First-principles data

We ran r²SCAN on SrPdZn2 [Cmcm] and found that its elastic constant (C44) is 16.5 GPa, its elastic constant (C55) is 19.8 GPa and its elastic constant (C66) is 17.7 GPa.